DFT results

Formula, Symmetry, System, Method, Remark, Result, expt.
SrTiO3, P21/m, -1.5% uniaxial strain along [001], r²SCAN, -, lattice constant a 5.821 Å; lattice constant b 3.885 Å; lattice constant c 7.719 Å; density 3.759 g/cm³; mean distance to the nearest neighbour 1.946 Å; shortest distance from Ti to its first shell of neighbours 1.755 Å, "unstrained SrTiO3 (cubic perovskite, Pm-3m): density = 5.14 g/cm³"
Ta4GaC2S, P-6m2, -, r²SCAN, -, states at Fermi level with spin-orbit coupling 0.30 per eV per atom, -
orthorhombic FeCoP2, Pmn2_1, -, r²SCAN, -, colour CIELAB (L*) 75; colour CIELAB (a*) -1; colour CIELAB (b*) 8; colour CIELAB (C*) 8, -
Pd5Bi, C2/m, -, r²SCAN, -, states at the Fermi level per eV per atom of its element (Pd 4d) 0.39; states at the Fermi level per eV per atom of its element (Bi 6s) 0.052; states at the Fermi level per eV per atom of its element (Bi 6p) 0.34, -
orthorhombic YAu3, Pmmn, -, GGA-PBE, -, energy of formation -0.73 eV/atom, -
W3Ni4Pt2, P21/m, "neutral Ni vacancy, Ni-rich", r²SCAN, -, defect formation energy 1.76 eV, -
orthorhombic H2I3, Fdd2, -, r²SCAN+rVV10, -, volume 30.7 Å³/atom, -
RhPd8Ag2, C2/m, -, r²SCAN+SOC, -, spin magnetisation 0.27 T, -
MnIn2Cl4, Pbam, -, r²SCAN+U+rVV10, -, energy of formation -1.25 eV/atom, -
perovskite KCoF3, -, -, r²SCAN+U, "may be too low, without LO-TO splitting", highest phonon frequency 539 cm-1, -
Si0.5Sc0.26Sr0.18Ta0.06OxNy glass (N/(N+O) = 0.37), -, -, r²SCAN, a learned potential made the glass, formation energy -2.486 eV/atom, -
orthorhombic Sr3Ag2Bi3, Cmcm, -, r²SCAN+rVV10, -, states at the Fermi level per eV per atom of its element (Sr 4d) 0.21; states at the Fermi level per eV per atom of its element (Ag 4d) 0.056; states at the Fermi level per eV per atom of its element (Bi 6s) 0.022; states at the Fermi level per eV per atom of its element (Bi 6p) 0.47, -
triclinic Ag2AuSn2, P-1, -, r²SCAN, -, states at Fermi level with spin-orbit coupling 0.32 per eV per atom, -
WFeRhPt, I-4m2, -, r²SCAN, -, "sizes of spin moments (with spin-orbit coupling, W) 0.35 μB; sizes of spin moments (with spin-orbit coupling, Fe) 2.94 μB; sizes of spin moments (with spin-orbit coupling, Rh) 0.15 μB; net spin moment (with spin-orbit coupling) 2.61 μB per formula unit", -
rhombohedral Ba3(PO4)2, R-3m, n-type carriers, r²SCAN+SOC, -, Seebeck coefficient at 300 K (doping 1e+18 per cm³) -624 μV/K; Seebeck coefficient at 300 K (doping 1e+19 per cm³) -426 μV/K; Seebeck coefficient at 300 K (doping 1e+20 per cm³) -230 μV/K; Seebeck coefficient at 300 K (doping 1e+21 per cm³) -73 μV/K, -
monoclinic CaGe4O9, C2, -, r²SCAN, -, net moment 0.00 μB/atom, -
Mg3Ni2Rh, P-3m1, -, r²SCAN, -, calculated band gap 0.00 eV, -
monoclinic BaCrF4, C2/m, -, r²SCAN+U, -, energy above hull 75 meV/atom; density 4.18 g/cm³, -
La3YSc4O12, Pm, holes, r²SCAN+SOC, -, highest power factor over relaxation time (300 K) 15 ×10¹⁰ W/(m K² s); highest power factor over relaxation time (600 K) 19 ×10¹⁰ W/(m K² s), -
orthorhombic CoBe2, Cmcm, -, r²SCAN, -, absorption of a small sphere in water (400 to 700 nm) 14 μm²/μm³; absorption of a small sphere in water (700 to 1350 nm) 6.4 μm²/μm³, -
LaMg2VN4, Pmn21, -, r²SCAN, -, nearest neighbours (V–N) 1.80 Å; nearest neighbours (Mg–N) 2.07 Å; nearest neighbours (La–N) 2.38 Å, -
tetragonal La2MnPt7P3, I-4m2, -, r²SCAN, -, mean Bader charge (La) 1.70 e; mean Bader charge (Mn) 1.12 e; mean Bader charge (Pt) -0.56 e; mean Bader charge (P) -0.20 e, -
hexagonal CaZr3N4, P6_3/mmc, -, HSE, -, calculated band gap 0.00 eV, -
cubic Ca6SnPbNF, F-43m, -, mBEEF, -, calculated band gap 0.43 eV, -